First-principles data

Ca3Rh in P63/m / r2SCAN / E_form -0.28 eV per atom
ZrS2 in C2/m / r2SCAN shifted to the HSE06 gap / theoretical absorption onset energy minus bandgap 0.21 eV / direct absorption onset at α = 10 μm⁻¹ 2.42 eV / α at 589 nm (direct transitions only) 2.6 per μm / ideal solar cell efficiency for a 0.5 μm thick absorber with direct absorption only 20.0 %
CuZn(110) on ZrN(001) (rock salt structure) / r2SCAN+rVV10 / ideal work of separation 2.23 J m-2 / W_ad (capped at 2γ_metal) 2.23 J m-2 / equilibrium wetting angle θ_eq 67.6 ° / interfacial distance 2.45 Å
ZrCr2SiC4 in P3m1 / MS2 / theoretical band gap 0.00 eV